Computed values

Formula & Symmetry & Case & Functional & Remark & Result \\
\hline
Na2CaOsCl8 & P2/m & - & r2SCAN+rVV10 & - & net magnetization 0.00 μ_B/atom \\
Ti$_5$Se$_4$ & #87 & - & DFT-r2SCAN & - & net magnetization 0.00 μ_B/atom \\
NbNi$_2$Ga & #123 & - & DFT-PBEsol & - & density of states N(E) averaged over approximately E$_F$ ± 0.2 eV 0.675 states/eV per atom; avg. Fermi velocity v$_F$ 4.593 10⁵ m/s; isotropic shear modulus μ (Hill approximation) 75.02 GPa; Young's modulus (Voigt–Reuss–Hill average) 199.8 GPa; C$_{11}$ 258.1 GPa; C$_{12}$ 160.3 GPa \\
Mg$_2$TiCo$_5$B$_2$ & #127 & - & DFT-r2SCAN & - & interband ε$_2$ averaged over 800–2500 nm 28 \\
NaGaSn & #194 & - & SevenNet-l3i5 (machine-learned potential) & doubtful: it relaxed to a cell whose proportions differ from the given one's by over 8% & lowest zone-center optical phonon frequency (negative if imaginary) -47.72 1/cm \\
Y$_4$O & #221 & - & DFT-r2SCAN & - & interband imaginary permittivity ε″ at 3 eV 8.5; interband imaginary permittivity ε″ at 5 eV 3.7 \\
Rb2CuF6 & I4/mmm & - & r2SCAN shifted to the HSE06 gap & - & ordinary refractive index at 589 nm 1.95; refractive index n$_c$ at 589 nm 2.19 \\
Ag$_2$ZrP$_2$ & #164 & - & DFT-HSE06 & - & C$_{44}$ 66.30 GPa; ν (Hill average) 0.283; speed of sound (longitudinal, polycrystalline) 5.178 km s⁻¹; transverse elastic wave velocity in the polycrystal 2.849 km s⁻¹; θ$_D$^el 357.8 K \\
MoZn$_6$ & #225 & - & DFT-r2SCAN & - & interband imaginary permittivity ε″ at 0.5 eV 14; interband imaginary permittivity ε″ at 0.75 eV 11; interband imaginary permittivity ε″ at 1 eV 9.9; interband imaginary permittivity ε″ at 1.25 eV 12; interband imaginary permittivity ε″ at 1.5 eV 12; interband imaginary permittivity ε″ at 2 eV 13 \\
alpha-Mg$_2$V$_2$O$_7$ & #14 & - & derived from HSE06, and from the study of self-trapping (r2SCAN, with the carrier's self-interaction removed), with any spin-orbit correction & - & theoretical band gap (including any spin-orbit correction) minus the self-trapped electron level depth 3.01 eV \\
DyAl3Cl12 & P3112 & Si on Al's site, site 6c at 0.03 0.44 0.27 & r2SCAN+rVV10 with HSE06 band edges & further charges may be stable; 4f levels left out & (+/-) charge transition level above the VBM 3.88 eV; (+/-) charge transition level below the CBM 1.82 eV \\
Ba$_2$ZnN$_2$ & #139 & v$_\text{Zn}$ & r2SCAN with HSE06 band edges & - & (3+/2+) charge transition level above the VBM 0.38 eV; (3+/2+) charge transition level below the CBM 0.90 eV \\
Hg$_2$Sb$_3$Cl & #15 & - & r2SCAN+rVV10 & - & Bader volume averaged over Hg sites 28.7 Å³; Bader volume averaged over Sb sites 31.5 Å³; Bader volume averaged over Cl sites 31.6 Å³ \\
BeCuP & P63mc & - & DFT-r2SCAN & - & lowest zone-center optical phonon frequency (negative if imaginary) 42.61 1/cm \\
Ta$_3$NbW$_2$C$_3$ & #156 & P3m1 ordering, 12% unlike pairs & DFT-r2SCAN & - & formation energy per atom -0.49 eV per atom \\
AlOCl & - & v$_\text{Cl}^{0}$ in a sheet, periodic cell with 24 atoms & DFT-PBEsol & doubtful & VBM depth below vacuum 5.67 eV \\